| Compound | Symmetry | System | Functional | Result |
|---|---|---|---|---|
| CaIn | Pm-3m, no. 221 | - | DFT-r2SCAN | E above hull 7 meV/atom; crystal binding energy relative to isolated atoms 2.82 eV/atom; total DOS at the Fermi energy 0.43 per eV per atom; unrenormalized Sommerfeld coefficient γ_0 2.00 mJ/(mol K²); density 4.55 g/cm³ |
| Zr5Mn4Pt | P4/mmm, no. 123 | - | DFT-r2SCAN | E above hull 138 meV/atom; crystal binding energy relative to isolated atoms 4.92 eV/atom; total DOS at the Fermi energy 1.12 per eV per atom; unrenormalized Sommerfeld coefficient γ_0 26.3 mJ/(mol K²); density 7.69 g/cm³; formation enthalpy with spin-orbit coupling -0.214 eV/atom |
| LiTaO2 | P6_3/mmc, no. 194 | element: Li | r²SCAN, harmonic, at constant volume | constant-volume heat capacity at 298 K (r2SCAN, harmonic approximation) 75.2 J/(mol K) |
| TlCeNiSe3 | P21/m | - | r²SCAN+rVV10 | E above hull 86 meV/atom; crystal binding energy relative to isolated atoms 4.37 eV/atom; total DOS at the Fermi energy 0.73 per eV per atom; unrenormalized Sommerfeld coefficient γ_0 10.32 mJ/(mol K²); density 6.36 g/cm³ |